First-principles data

Compound, Method, Result
CoSi₂(111) on Ca₄P₂O(001), r2SCAN+rVV10, shortest nearest-neighbor distance across the interface 2.47 Å; dipole potential step across the interface 2.58 eV
hexagonal C(0001) on SnSe₂(0001), r2SCAN+rVV10, shortest nearest-neighbor distance across the interface 3.50 Å; dipole potential step across the interface -0.888 eV
Pm-3n Nb3Ge(100) on P41212 TeO2(100), r2SCAN+rVV10, shortest nearest-neighbor distance across the interface 1.84 Å; dipole potential step across the interface 0.166 eV
Cmcm Fe3Al2Si4(010) on P21/c As2S3(010), r2SCAN+rVV10, shortest nearest-neighbor distance across the interface 2.18 Å; dipole potential step across the interface -0.20 eV
Ti₅Si₄(001) on OsAl₂(001), r2SCAN+rVV10, shortest nearest-neighbor distance across the interface 2.37 Å; dipole potential step across the interface 0.52 eV
LiI(100) on Zn₂SnO₄(001) [spinel (100)], r2SCAN+rVV10, shortest nearest-neighbor distance across the interface 1.81 Å
hexagonal NbN(101̄0) on AlP(110), r2SCAN+rVV10, shortest nearest-neighbor distance across the interface 1.79 Å; dipole potential step across the interface 1.13 eV
Pnma Sb2S3(100) on P6222 CrSi2(10-10), r2SCAN+rVV10, shortest nearest-neighbor distance across the interface 2.16 Å
Ta₃AlC₂(0001) on SrAgP(101̄0), r2SCAN+rVV10, shortest nearest-neighbor distance across the interface 2.45 Å; dipole potential step across the interface 1.39 eV
ThN(100) on Cu₃NbSe₄(100), r2SCAN+rVV10, shortest nearest-neighbor distance across the interface 1.90 Å
Fm-3m HoAs(100) on Cm AlGa3N4(010) [wurtzite (11-20)], r2SCAN+rVV10, shortest nearest-neighbor distance across the interface 2.33 Å; dipole potential step across the interface -0.49 eV
MgAu(110) on WSe₂(0001), r2SCAN+rVV10, shortest nearest-neighbor distance across the interface 2.87 Å; dipole potential step across the interface -0.02 eV
YAg(100) on BaSrTi₂O₆(110) [perovskite (100)], r2SCAN+rVV10, shortest nearest-neighbor distance across the interface 2.33 Å; dipole potential step across the interface -0.509 eV
Sc₂C(0001) on YPO₄(100), r2SCAN+rVV10, shortest nearest-neighbor distance across the interface 2.13 Å; dipole potential step across the interface 0.26 eV
Ru(101̄0) on Bi₂O₂Se(112), r2SCAN+rVV10, shortest nearest-neighbor distance across the interface 2.17 Å
"YB₂(101̄1) on Na₂HgO₂(001), lattice match 2", r2SCAN+rVV10, shortest nearest-neighbor distance across the interface 1.44 Å; dipole potential step across the interface 0.947 eV